[r²SCAN+rVV10] Sn4Se3S (Pm, #6): volume of the unit cell = 213.2 Å³, number of formula units Z = 1
[GGA-PBE] defect chalcopyrite cadmium thiogallate (I-4, #82): unit cell volume (Z = 2) = 330.3 Å³
[SevenNet-0 (machine-learned potential)] ZrAlSe (P4/nmm, #129): cell volume (Z = 2) = 119.6 Å³
[PET-OMAD-S (machine-learned potential)] La3ScAs4 (Pm-3m): volume of the unit cell (8 atoms) = 215.9 Å³, volume per atom = 26.99 Å³
[r²SCAN+U] Ba3Cr2TaO9 (Ama2, #40): unit-cell volume (60 atoms) = 795.6 Å³
[r²SCAN] Li2ZnB2O5 (P1, #1): unit cell volume (10 atoms) = 97.10 Å³
[MACE-MPA-0 (machine-learned potential)] V2MoZn (P4/nmm, #129): unit-cell volume = 114.7 Å³, number of formula units Z = 2, volume per atom = 14.34 Å³
[GGA-PBEsol] ZrTi3N4 (I4/mmm): conventional cell volume = 160.1 Å³, number of formula units Z = 2
[LDA] MnFePt4Ga2 (P4/mmm): volume of the conventional unit cell (8 atoms) = 109.7 Å³
[MACE-MPA-0 (machine-learned potential)] Fe7Co (P2/m): volume of the unit cell = 94.65 Å³, number of atoms in the cell = 8, volume per atom = 11.83 Å³
[r²SCAN] CeNi4PdH7 (F-43m, #216): unit cell volume (52 atoms) = 430.0 Å³, volume per atom = 8.270 Å³
[HSE06] NaTlF4 (Cmmm, #65): cell volume V (12 atoms) = 186.0 Å³